First-principles data

GaNbO4 (C2/m), holes | HSE06+SOC | Seebeck coefficient α for a doping density of 1e+18/cm³ at 300 K: 745 μV K⁻¹ | Seebeck coefficient α for a doping density of 1e+19/cm³ at 300 K: 547 μV K⁻¹ | Seebeck coefficient α for a doping density of 1e+20/cm³ at 300 K: 348 μV K⁻¹ | Seebeck coefficient α for a doping density of 1e+21/cm³ at 300 K: 151 μV K⁻¹
monoclinic CuAl(SO4)2 (C2/m), holes | r²SCAN+SOC (remark: The holes are so heavy that they may hop rather than move in bands, which the calculation assumes) | Seebeck coefficient α for a doping density of 1e+18/cm³ at 300 K: 804 μV K⁻¹ | Seebeck coefficient α for a doping density of 1e+19/cm³ at 300 K: 606 μV K⁻¹ | Seebeck coefficient α for a doping density of 1e+20/cm³ at 300 K: 407 μV K⁻¹ | Seebeck coefficient α for a doping density of 1e+21/cm³ at 300 K: 205 μV K⁻¹
trigonal Rb2PtC2 (P-3m1), holes | HSE06+SOC | Seebeck coefficient α for a doping density of 1e+18/cm³ at 300 K: 691 μV K⁻¹ | Seebeck coefficient α for a doping density of 1e+19/cm³ at 300 K: 492 μV K⁻¹ | Seebeck coefficient α for a doping density of 1e+20/cm³ at 300 K: 292 μV K⁻¹ | Seebeck coefficient α for a doping density of 1e+21/cm³ at 300 K: 81 μV K⁻¹
C2H18N8O8P2 (P-1), holes | r²SCAN+SOC | Seebeck coefficient α for a doping density of 1e+18/cm³ at 300 K: 666 μV K⁻¹ | Seebeck coefficient α for a doping density of 1e+19/cm³ at 300 K: 467 μV K⁻¹ | Seebeck coefficient α for a doping density of 1e+20/cm³ at 300 K: 270 μV K⁻¹ | Seebeck coefficient α for a doping density of 1e+21/cm³ at 300 K: 86 μV K⁻¹